crystal & symmetry & theory & result \\
\hline
LaOs2Zn2C & P4/mmm & PET-OMAD-S (machine-learned potential) & conventional cell volume (6 atoms) 93.40 Å³ \\
tin antimonide & P6/mmm & r2SCAN+rVV10 & conventional cell volume 55.48 Å³; number of formula units Z 1; volume per atom 27.74 Å³ \\
ordered Cs0.5Na2.5As & Immm & r2SCAN+rVV10 & conventional cell volume 520.5 Å³; number of atoms in the cell 16 \\
Ga3P2As & Cc & MACE-MPA-0 (machine-learned potential) & conventional cell volume 521.8 Å³; number of atoms in the cell 24 \\
Cs2H2SeS & Pm & PET-OMat-S+D3(BJ) (machine-learned potential) & conventional cell volume 189.0 Å³; number of atoms in the cell 6 \\
Ru2IrO5 & Pmn21 & DFT (r2SCAN) & conventional cell volume 169.0 Å³; number of atoms in the cell 16 \\
cubic boron phosphide & - & rev-vdW-DF2 & conventional cell volume (Z = 4) 93.21 Å³ \\
La2ScP2 & P4/nmm & DFT (r2SCAN) & conventional cell volume (Z = 2) 259.0 Å³; volume per atom 25.90 Å³ \\
ZrNb3Si4 & Pmm2 & DFT (PBEsol) & conventional cell volume 127.6 Å³; number of formula units Z 1; volume per atom 15.95 Å³ \\
FeCo2Pt3 & P4/mmm & MACE-MPA-0 (machine-learned potential) & conventional cell volume 82.32 Å³; number of formula units Z 1 \\
Ru2Ge & Immm & OFR2 & conventional cell volume (6 atoms) 85.59 Å³ \\
SnSb3 & R-3m & DFT (PBEsol) & conventional cell volume (hexagonal axes) 690.5 Å³; number of formula units Z 6; volume per atom 28.77 Å³ \\
In2CS & P3m1 & PET-OMAD-S (machine-learned potential) & conventional cell volume (4 atoms) 82.54 Å³ \\
MgCd2ZnS4 & P3m1 & PET-OMat-S+D3(BJ) (machine-learned potential) & conventional cell volume 183.8 Å³; number of formula units Z 1; volume per atom 22.97 Å³ \\
KBi2Te4 & R-3m & DFT (r2SCAN) & conventional cell volume (hexagonal axes, Z = 3) 761.9 Å³ \\
Li3Cu3PAs & P3m1 & DFT (PBEsol) & conventional cell volume 106.8 Å³; number of atoms in the cell 8 \\